Calculated properties

- C3ScW2Y (Cm, no. 8): r2SCAN states at the Fermi level per eV per atom of its element (Y 4d) 0.27, states at the Fermi level per eV per atom of its element (Sc 3d) 0.26, states at the Fermi level per eV per atom of its element (W 5d) 0.37, states at the Fermi level per eV per atom of its element (C 2p) 0.079